* orthorhombic Ca2Ge (001) on top of rhombohedral KPrO2 (10-14), coincidence cell 2: r2SCAN+rVV10 work of separation 0.691 J/m², shortest distance across 2.31 Å, interface dipole 2.01 eV
* I41md NbP(103) on I41/a BaWO4(001): r2SCAN+rVV10 (remark: this method failed a lab check: work of separation) work of separation 0.60 J/m²
* tetragonal YPO4 (100) on top of cubic HfO2 (111): r2SCAN+rVV10 work of separation 1.48 J/m², shortest distance across 2.12 Å, interface dipole 0.32 eV
* tetragonal Cu2CdGeSe4 (001) on top of orthorhombic Sb2Se3 (100): r2SCAN+rVV10 work of separation 0.33 J/m², shortest distance across 2.41 Å, interface dipole 0.35 eV
* Ni(001) on Ta-ended TaN(0001) (ε-TaN structure): r2SCAN+rVV10 work of separation 5.65 J/m², work of adhesion (at most twice the metal's surface energy) 5.65 J/m², contact angle 20 degrees, spacing 1.82 Å
* In (101) coating on Ta-terminated ε-Fe2N-type Ta2N (10−11): r2SCAN+rVV10 work of separation 3.12 J/m², work of adhesion (at most twice the metal's surface energy) 1.03 J/m², contact angle 0 degrees, spacing 1.53 Å
* monoclinic As2Te3 (001) on top of orthorhombic BaZnF4 (110): r2SCAN+rVV10 work of separation 0.381 J/m², shortest distance across 3.02 Å, interface dipole 0.520 eV
* cubic Pt (100) on top of rhombohedral NaErS2 (10-14): r2SCAN+rVV10 (remark: this method failed a lab check: work of separation) work of separation 1.87 J/m²
* tetragonal CaGeN2 (001) on top of hexagonal ZnO (11-20): r2SCAN+rVV10 work of separation 2.76 J/m², shortest distance across 1.87 Å, interface dipole -1.72 eV
* cubic Rh2P (111) on top of rhombohedral As (0001): r2SCAN+rVV10 work of separation 1.70 J/m², shortest distance across 2.39 Å, contact potential 0.23 eV
* monoclinic TiS3 (001) on top of SiC (110) [F-43m]: r2SCAN+rVV10 work of separation 0.95 J/m², shortest distance across 1.83 Å, interface dipole 0.15 eV
* hexagonal Pt2B (0001) on top of tetragonal CaZnF4 (101): r2SCAN+rVV10 (remark: this method failed a lab check: work of separation) work of separation 1.10 J/m²
* cubic NaCl (100) on top of rhombohedral KTbS2 (10-14): r2SCAN+rVV10 work of separation 0.250 J/m², shortest distance across 3.00 Å, interface dipole -0.414 eV
* hexagonal Sc2O2S (0001) on top of tetragonal LuVO4 (100): r2SCAN+rVV10 work of separation 1.02 J/m², shortest distance across 2.08 Å, interface dipole -0.76 eV
* cubic NiAl (110) on top of tetragonal AgAlTe2 (110): r2SCAN+rVV10 (remark: this method failed a lab check: work of separation) work of separation 1.21 J/m²
* monoclinic CuAl (11-2) on top of tetragonal CuInS2 (101): r2SCAN+rVV10 (remark: this method failed a lab check: work of separation) work of separation 1.40 J/m²
* bilayer SiTe2: r2SCAN+rVV10 (remark: this method failed a lab check: work of separation) work of separation 0.297 J/m²
* cubic GeTe (100) on top of rhombohedral TlBiTe2 (10-14): r2SCAN+rVV10 work of separation 0.48 J/m², shortest distance across 2.84 Å
* hexagonal GaN (10-10) on top of rhombohedral Al2O3 (01-12): r2SCAN+rVV10 work of separation 1.27 J/m², shortest distance across 1.93 Å, interface dipole 0.285 eV
* cubic Au (111) on top of monoclinic InNbO4 (010): r2SCAN+rVV10 (remark: this method failed a lab check: work of separation) work of separation 0.859 J/m²
* cubic Mo (110) on top of cubic NdPt2 (110): r2SCAN+rVV10 work of separation 3.96 J/m², shortest distance across 2.48 Å, contact potential 1.03 eV
* orthorhombic TiGe2 (010) on top of cubic SrS (100): r2SCAN+rVV10 (remark: this method failed a lab check: work of separation) work of separation 0.655 J/m²
* Au (111) coating on scheelite-type BaWO4 (001): r2SCAN+rVV10 (remark: this method failed a lab check: a work of adhesion's change between two substrates) work of separation 0.49 J/m², work of adhesion (at most twice the metal's surface energy) 0.49 J/m², contact angle 127 degrees
* Fm-3m Pt(110) on I4/mcm Hf2Si(211): r2SCAN+rVV10 work of separation 5.63 J/m², shortest distance across 2.31 Å, contact potential 1.21 eV
* rhombohedral Sr3P2O8 (0001) on top of cubic Mg2Si (111): r2SCAN+rVV10 work of separation 0.627 J/m², shortest distance across 2.14 Å, interface dipole -2.27 eV
* cubic Na (110) on top of tetragonal Nb5Ge3 (101): r2SCAN+rVV10 work of separation 1.24 J/m², shortest distance across 2.85 Å, contact potential -1.20 eV
* hexagonal WSe2 (0001) on top of monoclinic Ba3P14 (011): r2SCAN+rVV10 work of separation 0.16 J/m², shortest distance across 3.02 Å, interface dipole 0.15 eV
* Pm-3m MgAu(111) on C2221 BaNb2O6(021): r2SCAN+rVV10 (remark: this method failed a lab check: work of separation) work of separation 0.86 J/m²
* TaN (10-10) [P-6m2] on top of hexagonal C (0001): r2SCAN+rVV10 work of separation 0.450 J/m², shortest distance across 3.39 Å, contact potential 1.13 eV
* Fm-3m Al(100) on I4/mmm TiH2(101), fit 2: r2SCAN+rVV10 work of separation 1.90 J/m², shortest distance across 1.90 Å, contact potential 0.144 eV
* monoclinic GdNbO4 (22-1) on top of cubic Na2O (111): r2SCAN+rVV10 work of separation 1.17 J/m², shortest distance across 2.19 Å, interface dipole 2.42 eV
* cubic Rh (110) on top of cubic ZnS (110): r2SCAN+rVV10 (remark: this method failed a lab check: work of separation) work of separation 2.38 J/m²